When URh₂O₆ (No. 136) is calculated with r2SCAN + SOC (remark: The undoped crystal's own electrons and holes change the coefficient by 10 μV/K or more up to 10¹⁹ per cm³ at 600 K and up to 10²⁰ at 900 K, and the second set's often at heavier doping and lower temperature too. Those values hang on the gap, and on giving electrons and holes the same relaxation time. r2SCAN usually makes a gap too narrow. HSE06 gives these bands a gap of 1.96 eV), the relaxation-time-normalized electrical conductivity of the undoped crystal at room temperature is 0.00072 ×10¹⁸ per Ω m s, the relaxation-time-normalized electrical conductivity of the undoped crystal at 600 K is 0.19 ×10¹⁸ per Ω m s and the relaxation-time-normalized electrical conductivity of the undoped crystal at 900 K is 1.2 ×10¹⁸ per Ω m s.